Computed values

Crystal & Symmetry & Functional & Remark & Result \\
\hline
hexagonal SrCaCu & P6_3mc & GGA-PBE & - & volume of the unit cell (Z = 2) 212.8 Å³ \\
CoNiGeSi & Pmm2 & GGA-PBEsol & - & volume of the unit cell 47.40 Å³; number of atoms in the cell 4; volume per atom 11.85 Å³ \\
rhombohedral Sc8AlBN10 & R-3m & PET-OMAD-S (machine-learned potential) & - & volume of the unit cell (hexagonal axes) 615.9 Å³; number of formula units Z 3 \\
tetragonal NaTl2TiF6 & I4/mmm & r2SCAN+U & - & volume of the unit cell (Z = 2) 308.8 Å³ \\
tetragonal ZnGa2SiAs4 & P-42m & r2SCAN+rVV10 & - & volume of the unit cell (Z = 1) 174.8 Å³ \\
rhombohedral RbTl(SeO4)2 & R-3 & r2SCAN meta-GGA & - & volume of the unit cell (hexagonal axes, Z = 3) 586.8 Å³; volume per atom 16.30 Å³ \\
triclinic C13H13NO4 & P-1 & r2SCAN+rVV10 & - & volume of the unit cell (62 atoms) 543.1 Å³; volume per atom 8.760 Å³ \\
rhombohedral Sr3Ca3SiS8 & R-3m & rev-vdW-DF2 & - & volume of the unit cell (hexagonal axes, Z = 3) 1154 Å³; volume per atom 25.64 Å³ \\
hcp hafnium metal & P6_3/mmc & r2SCAN meta-GGA & doubtful & volume of the unit cell 44.46 Å³; number of atoms in the cell 2 \\
hexagonal ScPdSn & P-62m & r2SCAN meta-GGA & - & volume of the unit cell (9 atoms) 174.9 Å³ \\
hexagonal CoNi5 & P-6m2 & PET-OMat-S (machine-learned potential) & - & volume of the unit cell 64.84 Å³; number of formula units Z 1 \\
trigonal Zr3S4SeTe & P3m1 & r2SCAN+D3(BJ) & - & volume of the unit cell (Z = 1) 219.5 Å³ \\
orthorhombic NiP2 (nickel diphosphide) & Pnnm & r2SCAN meta-GGA & - & volume of the unit cell 82.32 Å³; number of formula units Z 2 \\
hexagonal NaPt2Au3 & P6/mmm & r2SCAN meta-GGA & - & volume of the unit cell 117.0 Å³; number of atoms in the cell 6 \\
cubic ZnV2N4 & Fd-3m & DFT-LDA & - & volume of the unit cell 543.2 Å³; number of formula units Z 8 \\
orthorhombic HfNbW2C4 & Cmmm & GGA-PBEsol & - & volume of the unit cell 173.0 Å³; number of formula units Z 2 \\